Computed values

La-Zn-Ga compound La2Zn7Ga (P-4m2) by r2SCAN → incompressibility 76 GPa
Y-Ni-Ga compound Y2Ni2Ga (Immm) by r2SCAN → incompressibility 99 GPa
Ta4N5 (tantalum nitride) (I4/m) by r2SCAN+rVV10 → incompressibility 319 GPa
MgAu4 (I4/m) by r2SCAN → incompressibility 132 GPa
C9H15GdO12 (Cc) by r2SCAN+rVV10 → incompressibility 44 GPa
SmRuSi (samarium ruthenium silicide) (P4/nmm) by r2SCAN → incompressibility 97 GPa
Tb-Cd compound TbCd2 (P6/mmm) by r2SCAN → incompressibility 62 GPa
ThSi (thorium silicide) (Pnma) by r2SCAN → incompressibility 99 GPa